Heusler AlHfPd2 by MS2 → E_f -0.8 eV/atom
Y3Ru2Tl in P4/mmm by r2SCAN meta-GGA → ε2^inter(3 eV) 12, ε2^inter(5 eV) 7.3
B2BaC4 in Cmcm by r2SCAN+rVV10 → magnetization M 0.0 μB/atom
GaS (gallium(II) sulfide) in R-3m, point defect Zr_Ga, on 1 of 14 sublattice sites by vdW-DF2 → net magnetic moment of the simulation cell (spin only) 1 μ_B, maximum local spin moment 0.595 μ_B
CuHgO4Ra2 in P4/mmm by r2SCAN shifted to the HSE06 gap → n∞ 2.18, clamped-ion dielectric permittivity ε(∞) 4.77, n at 589 nm 2.42, long-wavelength birefringence 0.047, birefringence (λ = 589 nm) 0.278, lowest photon energy with direct absorption coefficient α_dir ≥ 1 μm⁻¹ 2.73 eV
Al3NP2 in P3m1, at 10 gigapascals by r2SCAN meta-GGA → lowest zone-center optical phonon frequency (negative if imaginary) 83.93 cm-1
BaBiO6Sb in P-31c by r2SCAN meta-GGA → barium phonon band centre 89 cm-1, bismuth phonon band centre 157 cm-1, antimony phonon band centre 228 cm-1, oxygen phonon band centre 424 cm-1
Sc3CS2 in C2/m by r2SCAN meta-GGA → E_f -1.8 eV/atom
GdCdSbO in P4/nmm by r2SCAN meta-GGA → average electron effective mass 1.00 m_e
BaAg2Se2 in Pnma by r2SCAN+rVV10 shifted to the HSE06 gap → calculated excess of the optical onset over the energy gap 0.07 eV, lowest photon energy with direct absorption coefficient α_dir ≥ 10 μm⁻¹ 2.17 eV, direct-transition absorption coefficient α(589 nm) 9.1 per μm, maximum theoretical PV efficiency for a 0.5-micrometer-thick absorber (direct absorption only) 30.1 %
Na2LiAg3C6 in R32 by r2SCAN meta-GGA → relative permittivity εr (electronic contribution, averaged over directions) 3.577, directionally averaged long-wavelength refractive index 1.891, birefringence (ne − no) 0.467
LiGaRh4O8 in F-43m, at 300 K by r2SCAN meta-GGA → lattice contribution to the thermal conductivity 56 W m-1 K-1, lattice contribution to thermal conductivity in the isotopically pure limit 57 W m-1 K-1, lattice thermal conductivity of a polycrystal with 100 nm grains 18 W m-1 K-1, thermal diffusivity of the lattice 20 mm²/s, ρc_v 2.79 MJ/(m³ K), Cv-weighted anharmonic phonon linewidth as % of frequency 0.84
Li2N4PuU in I-4m2 by HSE06 hybrid DFT → calculated bandgap energy 2.0 eV
Ca4AsSbO in I4mm, +1.6% biaxial strain in the (100) plane, other dimensions held by r2SCAN meta-GGA → lowest zone-center optical phonon frequency (negative if imaginary) 87.22 cm-1
In2Ni2O7 in Fd-3m by r2SCAN+U → calculated minimum vertical gap between the valence and conduction bands 1.43 eV
CaO8TeZr2 in Cmmm by SevenNet-l3i5+D3(BJ) (machine-learned potential) → lowest zone-center optical phonon frequency (negative if imaginary) 91.75 cm-1
BeCu2S4Sn in I-42m by r2SCAN meta-GGA → clamped-ion dielectric permittivity ε(∞) 8.93, vibrational part of the static dielectric constant 2.45, refractive index n 2.99, optical birefringence 0.030, below-bandgap Fresnel reflectance 0.249, high-frequency polarizability α∞ 25.4 Å³ per formula unit
Sr2Ca3Ga4 in P21/c by r2SCAN meta-GGA → partial DOS of Sr 4d states at EF per eV and Sr atom 0.62, partial DOS of Ca 3d states at EF per eV and Ca atom 0.43, partial DOS of Ga 4s states at EF per eV and Ga atom 0.010, partial DOS of Ga 4p states at EF per eV and Ga atom 0.81
BHf4N2 in R-3m by r2SCAN meta-GGA → magnetization M 0.0 μB/atom
In2AlN2P in Imm2, (010) surface, 10.0 Å film by DFT (PBEsol) → E_surf 0.1 J/m^2
Cu2GeS3 in Imm2 by r2SCAN meta-GGA → principal component of the electric field gradient at the copper site 1.75 ×10²¹ V/m², EFG asymmetry (Cu) 0.03, Cu quadrupolar coupling constant CQ (absolute value) 9.33 MHz, highest nuclear quadrupole resonance frequency of copper 4.67 MHz, principal component of the electric field gradient at the germanium site -8.21 ×10²¹ V/m², EFG asymmetry (Ge) 0.49
BiKO6Sn2 in R3 by BEEF-vdW → cell volume per atom 14 A^3/atom
Ca3SiO5 in P63mc by r2SCAN meta-GGA → mean Ca on-site force constant 145 N/m, mean Si on-site force constant 718 N/m, mean O on-site force constant 237 N/m
Pb in Fm-3m by HSE06+D3 → Debye temperature (ΘD) 114 K; vs experimental value: Debye temperature 88 K (fcc, 298 K)